Computed values

At the r²SCAN+rVV10 level, K3Tl3GeBr8 in R-3m shows a hole mass (in the ab plane) of 5.2 m_e and a hole mass (along c) of 18 m_e.

At the r²SCAN+U level, YVO3 in Imma shows an electrons per atom (filled shells, Y 4d) of 1.2, a band centre from the valence band top (filled shells, Y 4d) of -4.77 eV, an electrons per atom (filled shells, V 3d) of 3.1, a band centre from the valence band top (filled shells, V 3d) of -2.47 eV, an electrons per atom (filled shells, O 2p) of 5.0 and a band centre from the valence band top (filled shells, O 2p) of -4.32 eV.

At the r2SCAN meta-GGA level, monoclinic NbO2 in P21/c (evaluated at temperature T = 600 K) shows a lattice thermal conductivity within one 100 nm grain (a) of 3.7 W/(m K), a lattice thermal conductivity within one 100 nm grain (b) of 3.5 W/(m K) and a lattice thermal conductivity within one 100 nm grain (c) of 3.7 W/(m K).

At the r2SCAN meta-GGA level, orthorhombic MgMo2O5 in Cmcm shows a mean spins with what they induce (Mo) of 1.86 μB.